Calculated properties

According to GGA-PBEsol, WCoPtNi [P-1] (remark: doubtful: it relaxed to a cell whose proportions differ from the given one's by over 8%) has a unit cell volume (Z = 1) of 50.63 Å³. According to GGA-PBE, CsCl-type YZn has a unit cell volume of 45.61 Å³ and a number of atoms in the cell of 2.